Calculated properties

LaCuZn2Ge (Imm2) by SOGGA → volume of the unit cell (10 atoms) 179.6 Å³
Hf₃C₂N (Immm, #71) by SevenNet-0 (machine-learned potential) → unit cell volume (Z = 2) 147.2 Å³, volume per atom 12.27 Å³
NaPdH₃ (Pm3̄m, #221) by r²SCAN → volume of the unit cell (Z = 1) 45.80 Å³
Bi₃AsTe₆ (R3m, #160) by rVV10 → volume of the unit cell (hexagonal axes, 30 atoms) 1031 Å³, volume per atom 34.36 Å³
Ba₃Sc₂ZrSO₈ (C2/m, #12) by MACE-MPA-0 (machine-learned potential) → volume of the conventional unit cell 481.1 Å³, number of atoms in the cell 30
Cd₃Zr₂O₇ (Cmc2₁, #36) by r2SCAN+rVV10 → unit cell volume 622.6 Å³, number of formula units Z 4, volume per atom 12.97 Å³
PdNiGe (P3m1, #156) by PBE → unit-cell volume (6 atoms) 85.35 Å³, volume per atom 14.23 Å³
KCuS (P6₃/mmc, #194) by r²SCAN → unit cell volume 128.9 Å³, number of atoms in the cell 6
t-ZrO₂ by LAK → unit cell volume 70.08 Å³, number of formula units Z 2, volume per atom 11.68 Å³
Sn₄PtS₈Se₂ (Cm, #8) by r2SCAN+D3(BJ)-ATM → unit-cell volume 700.1 Å³, number of formula units Z 2
CuSi (P63/mmc) by SevenNet-0 (machine-learned potential) → conventional cell volume (Z = 2) 68.23 Å³, volume per atom 17.06 Å³
VAu₃ (P4/nmm, #129) by PET-OMat-S (machine-learned potential) → unit-cell volume 136.0 Å³, number of formula units Z 2
HfSb₂ (I4/mcm, #140) by HSE06 → volume of the conventional unit cell (Z = 4) 283.1 Å³
BaCaZnSn (F4̄3m, #216) by PBEsol → volume of the unit cell 483.7 Å³, number of atoms in the cell 16
Ca₂O₂Br₃ (C2/m, #12) by SevenNet-l3i5 (machine-learned potential) → unit cell volume 394.5 Å³, number of atoms in the cell 14
NaTaO3 (R3c) by PBE → unit cell volume (hexagonal axes) 362.7 Å³, number of formula units Z 6, volume per atom 12.09 Å³
Li₃SbTe₈ (I4/mmm, #139) by r2SCAN+rVV10 → unit-cell volume (Z = 2) 678.0 Å³, volume per atom 28.25 Å³
Zr3GaN (Cmcm) by PBEsol → cell volume V (20 atoms) 334.9 Å³
Cd3MgS3Se (P4/mmm) by PET-MAD-S 1.6 (machine-learned potential) → unit-cell volume 163.0 Å³, number of atoms in the cell 8
B20 RuSi by SevenNet-0 (machine-learned potential) → conventional cell volume 103.7 Å³, number of formula units Z 4
Sc₄As₃Se (Cmmm, #65) by MACE-MPA-0 (machine-learned potential) → unit cell volume (16 atoms) 329.5 Å³, volume per atom 20.59 Å³
La₂Zn₂Al₄SiGe (Amm2, #38) by vdW-DF2 → cell volume V 429.0 Å³, number of formula units Z 2
LiGaO₂ (Pna2₁, #33) by BEEF-vdW → volume of the unit cell 180.2 Å³, number of atoms in the cell 16
LaSnO₂Br (I4mm, #107) by SevenNet-l3i5+D3(BJ) (machine-learned potential) → unit cell volume 208.4 Å³, number of formula units Z 2, volume per atom 20.84 Å³
HfTaNbC₃ (P3m1, #156) by PET-OMat-S (machine-learned potential) → unit cell volume (6 atoms) 70.14 Å³, volume per atom 11.69 Å³
NaCdF₃ (R3c, #161) by HSE06 → cell volume V (hexagonal axes, Z = 6) 438.7 Å³
MoHg₆ (Fm3̄m, #225) by RPBE → volume of the conventional unit cell 674.6 Å³, number of formula units Z 4
Zn₄TeSe₃ (I4̄2m, #121) by r²SCAN → unit cell volume 385.8 Å³, number of atoms in the cell 16
Ho10Mn13C18 (I-43m) by r²SCAN → unit-cell volume (Z = 2) 1032 Å³
Na₂MgAlGe₂ (P4̄m2, #115) by r²SCAN → conventional cell volume 133.1 Å³, number of formula units Z 1
Sc₂SbS (R3̄m, #166) by r²SCAN → unit cell volume (hexagonal axes, Z = 3) 255.6 Å³, volume per atom 21.30 Å³
Bi2FeAlO6 (P4/mmm) by CHGNet 0.3.0 (machine-learned potential) → cell volume (10 atoms) 115.6 Å³